Crystal, Symmetry, Theory, r2SCAN superconducting critical temperature from the anisotropic Eliashberg equations with any spin–orbit coupling (SOC) correction applied [K]
orthorhombic Ti2Pd3, "Cmcm, no. 63", anisotropic Eliashberg theory in r²SCAN, 0.3
Sr2RhGe, R3m, anisotropic Eliashberg theory in r²SCAN, 1.6